Calculated properties

1. ZnPbAsI in Pmm2: PBE+D3(BJ) cell volume 136.8 Å³, number of atoms in the cell 4
2. Zr2C in P-3m1: AM05 cell volume 50.77 Å³, number of atoms in the cell 3
3. Ga₃NiSc₃Ge₂ in P6̄2m: r²SCAN+rVV10 cell volume (Z = 1) 149.3 Å³
4. Ca₂BaO₃ in Immm: rigid-ion Morse (force field) cell volume 203.4 Å³, number of atoms in the cell 12
5. Re2BC in P-6m2: r²SCAN cell volume 40.92 Å³, number of atoms in the cell 4, volume per atom 10.23 Å³
6. InGa2P3 in C2221: GGA-PBEsol cell volume 521.5 Å³, number of formula units Z 4, volume per atom 21.73 Å³
7. TiZrHf₂O₈ in C2/m: MACE-MPA-0 (machine-learned potential) cell volume 256.1 Å³, number of atoms in the cell 24
8. Ni₈Pd₄Co in C2/m: MACE-MPA-0 (machine-learned potential) cell volume 323.0 Å³, number of formula units Z 2, volume per atom 12.42 Å³
9. hafnium zirconate in C2/m: PET-OMat-S+D3(BJ) (machine-learned potential) cell volume (12 atoms) 165.8 Å³
10. NaTaO3 in R-3: MACE-MPA-0 (machine-learned potential) cell volume (hexagonal axes, 30 atoms) 402.2 Å³
11. tungsten triselenide in P4/ncc: GFN1-xTB (tight binding) cell volume 417.2 Å³, number of formula units Z 4
12. RhKTe₂ in P3̄m1: AM05 cell volume 112.0 Å³, number of formula units Z 1, volume per atom 28.01 Å³